Computed values

r²SCAN+U run on H2 Mo1 O4 Sc1 (Fdd2) finished: largest altermagnetic band splitting = 0.18 eV, average AM spin splitting = 0.050 eV, altermagnetic (AM) stabilisation energy ΔE = min(E_non-AM) − min(E_AM) = 1.0 meV per magnetic atom
r2SCAN run on Cr2 Li3 O12 Os3 (R3) finished: cell volume per atom = 9.8 Å^3/atom
HSE06 run on Ge1 O6 Pt1 Sr2 (I4/m) finished: calculated lowest direct bandgap = 1.71 eV
r2SCAN run on TlErP2Se6 (P21) finished: optical dielectric constant = 7.55
AMSET (r²SCAN's bands fitted to HSE06's, with spin-orbit coupling) run on Ga1 N2 P1 (P2_1) finished: fraction of hole scattering due to polar phonons in the pure crystal at 300 K = 87 %
r²SCAN+rVV10 run on Bi1 Sb1 Te1 (P4/nmm) finished: solar absorptance of a flat surface = 34 %, localised surface plasmon Q factor (−ε_1/ε_2) for 250 nm light = 1.10, ω_p,mid/ω_p,max (principal values) = 1
r2SCAN run on Au3 In1 Tl2 (P6_3/mmc) finished: cell volume per atom = 22.4 Å^3/atom
r2SCAN run on Ag1 Al3 Y1 (I-4m2) finished: resistivity ρ at 300 K = 13.7 μΩ-cm